* Ge4SF6 (R3): SevenNet-l3i5+D3(BJ) (machine-learned potential) volume of the conventional unit cell (hexagonal axes, 33 atoms) 592.8 Å³
* hexagonal ZrS (zirconium monosulfide) (P-62m): DFT (PBEsol) unit cell volume (6 atoms) 115.1 Å³, volume per atom 19.18 Å³
* monoclinic BaSnSb2S6 (C2/c): r2SCAN meta-GGA conventional cell volume 1115 Å³, number of formula units Z 4, volume per atom 27.88 Å³
* tetragonal CdBe4Te5 (I-4m2): r2SCAN+rVV10 unit cell volume 491.4 Å³, number of formula units Z 2, volume per atom 24.57 Å³
* cubic TiFeNiZn (F-43m): mBEEF cell volume V 191.3 Å³, number of atoms in the cell 16
* tetragonal CuSnO2 (P4mm): PBE+D3(BJ) unit cell volume 61.02 Å³, number of formula units Z 1
* rhombohedral Ga2AlInO6 (R3): SevenNet-l3i5 (machine-learned potential) cell volume (hexagonal axes) 312.3 Å³, number of atoms in the cell 30, volume per atom 10.41 Å³
* rhombohedral LuInSe2 (R3m): DFT (PBEsol) unit-cell volume (hexagonal axes) 315.3 Å³, number of atoms in the cell 12
* monoclinic SnSi7 (Pm): MS-B86bl cell volume 175.3 Å³, number of formula units Z 1
* monoclinic Y5InN6 (P2/m): r2SCAN meta-GGA cell volume V (Z = 1) 172.1 Å³
* monoclinic SnZn7Se4Te4 (Pm): r2SCAN+rVV10 unit-cell volume 354.8 Å³, number of atoms in the cell 16
* monoclinic NaCu2Mn2V3O12 (C2/c): r2SCAN meta-GGA volume of the unit cell (80 atoms) 966.4 Å³
* tetragonal CdSnP2 (cadmium tin phosphide) (P-4m2): SevenNet-0 (machine-learned potential) conventional cell volume (4 atoms) 105.4 Å³
* cubic LaCu3Co4O12 (Im-3): r2SCAN+U conventional cell volume 366.0 Å³, number of atoms in the cell 40, volume per atom 9.150 Å³
* Ni2RhPd (P4/mmm): r2SCAN meta-GGA volume of the unit cell 50.64 Å³, number of atoms in the cell 4
* orthorhombic Mo5Al (Cmmm): PET-MAD-S 1.6 (machine-learned potential) unit cell volume (Z = 2) 185.4 Å³
* hexagonal TaVN2 (P-6): PET-OMAD-S (machine-learned potential) unit cell volume 124.0 Å³, number of atoms in the cell 12, volume per atom 10.33 Å³
* tetragonal ScTaFe4Al2 (P4/mmm): r2SCAN meta-GGA cell volume (Z = 1) 111.7 Å³, volume per atom 13.96 Å³
* LaF3 (P63/m): PBE0 unit cell volume (8 atoms) 133.0 Å³
* orthorhombic In3Ga2AsSb4 (Imm2): r2SCAN meta-GGA unit-cell volume 625.4 Å³, number of atoms in the cell 20
* trigonal LaAl2Sb2 (P-3m1): DFT (PBEsol) conventional cell volume (5 atoms) 130.6 Å³, volume per atom 26.12 Å³
* monoclinic Co3PdGe4 (C2/m): r2SCAN meta-GGA cell volume V 219.0 Å³, number of formula units Z 2
* orthorhombic Tl2Hg3Te4 (Pmc2_1): r2SCAN+rVV10 unit-cell volume 581.4 Å³, number of formula units Z 2
* rhombohedral Rh3Zn4 (R-3): r2SCAN meta-GGA volume of the unit cell (hexagonal axes, 42 atoms) 560.3 Å³